First-principles data

Formula  Symmetry  Case  Functional  Remark  Result
Ir3Si  I4/mcm  (110) surface, ending in half a plane of Ir over Ir  r2SCAN  -  surface energy 2.8 J m⁻²
tetragonal LaCuTe2  #122  -  r2SCAN  -  cell volume per atom 29 Å³ per atom
monoclinic K2Cu2ThSe4  #12  -  r2SCAN+SOC  -  valence-band spin-splitting energy 0.00 meV; spin-splitting parameter α of the valence band 0.00 eV Å; spin-orbit-induced spin splitting in the conduction band 0.00 meV; conduction-band spin-splitting coefficient α 0.00 eV Å
monoclinic BaTeSe  #9  at 300 kelvin  r2SCAN+rVV10  -  phonon thermal conductivity (κph) 0.72 W m-1 K-1; κL (isotopically pure) 0.72 W m-1 K-1; κph with boundary scattering for 100 nm grains 0.58 W m-1 K-1; thermal diffusivity due to phonons 0.65 mm²/s; volumetric heat capacity at constant volume 1.10 MJ/(m³ K); heat-capacity-weighted anharmonic phonon linewidth as a percentage of frequency 5.7
orthorhombic LaScO3  Pnma  interstitial La  r2SCAN with HSE06 band edges  further charges may be stable  ε(3+/2+) − Ev 4.13 eV; Ec − ε(3+/2+) 1.72 eV; ε(2+/+) − Ev 4.56 eV; Ec − ε(2+/+) 1.29 eV; ε(+/-) − Ev 4.69 eV; Ec − ε(+/-) 1.16 eV
orthorhombic ordered CdTe0.25Se0.75  #25  V(Se), 2g (0, 0.26, 0.78), in the defect's most favourable growth limit  r2SCAN+rVV10 with HSE06 band edges  further charges may be stable  defect formation enthalpy with the Fermi energy at midgap 1.35 eV
trigonal Mg4SiGeO8  #156  -  HSE06+BSE  -  lowest direct exciton binding energy 0.787 eV; 589 nm refractive index with excitonic contributions included 1.764
orthorhombic Zn4In2As3I5  #38  -  HSE06  -  density of states effective mass of holes calculated with the HSE06 hybrid functional 1.13 m_e; density of states effective mass for electrons mde with the HSE06 hybrid functional 0.18 m_e; valence-band Nv*K* at the HSE06 level 2.5; smallest principal hole effective mass (HSE06) 0.23 m_e; largest principal hole effective mass (HSE06) 11.7 m_e; smallest HSE06 direct gap between the top two valence bands near the band edge 0.13 eV
tetragonal Rh3In  #139  -  r2SCAN  -  400–700 nm absorption cross section per volume of a sphere in water in the small-particle limit 10 μm²/μm³; 700–1350 nm absorption cross section per volume of a sphere in water in the small-particle limit 2.7 μm²/μm³
tetragonal Sr2Cu3O4Br2  #139  (103) facet, outermost layer a half layer of Cu, subsurface O2Br  r2SCAN  -  surface energy 0.7 J m⁻²
TiSi2(001) [Fddd] deposited on tetragonal BaCu2O2(001)  -  -  r2SCAN+rVV10 with HSE06 band edges  this method failed a lab check: a barrier's change between two metals on one substrate  ΦBn 0.13 eV; ΦBp 2.45 eV
calcite-type iron borate  -  r2SCAN+U relaxed structure  r2SCAN0  -  computed band gap 5.1 eV